Simulation summary

* CuTa2O6 in P42/mnm, (110) surface: DFT-r2SCAN surface energy 0.99 J/m2
* orthorhombic Rb2ZnTe2 in Ibam, No. 72: r²SCAN+rVV10 E above hull 0.0 meV atom⁻¹, energy of cohesion 2.71 eV atom⁻¹, density ρ 4.30 g/cm³, spin-orbit-corrected formation energy per atom -1.032 eV atom⁻¹
* monoclinic Sr2Ni(SeO3)2Cl2 in P2_1/c, No. 14: r²SCAN+U valence-band separation Ev1 − Ev2 within the VBM spin channel 0.00 eV
* Li3MnO4 in Pmn21: r²SCAN+U and HSE06 frequency of the strongest IR mode 388 1/cm, IIR of the strongest band 734 km/mol, sum of IR intensities 4493 km/mol, maximum polar-mode LO frequency ωLO 893 1/cm
* Lu/BP(110) Schottky junction: DFT-r2SCAN interfacial energy -1.80 J/m2
* Ca2MgNP in P4/mmm: SCAN+rVV10 computed band-gap energy 0.00 eV
* trigonal Hf2Zr2S3Se5 in P3m1, No. 156, (0001) biaxial strain, ε = +3%: r²SCAN+D3(BJ) frequency of the lowest Γ-point optical mode (negative values denote imaginary frequencies) 14.97 1/cm
* LiCuGa2Se4 in I-42m: DFT-HSE06 cell volume per atom 22.5 Å^3/atom